Computed values

Pd4 Pt5(001) (space group Immm), thickness t = 17.5 Å; PET-MAD-S 1.6 (machine-learned potential); surface energy: 1.93 J/m²
LaAuSnTe3 (space group Cmcm); r²SCAN+rVV10; mean Bader charge (La): 1.68 e; mean Bader charge (Au): -0.48 e; mean Bader charge (Sn): 0.81 e; mean Bader charge (Te): -0.67 e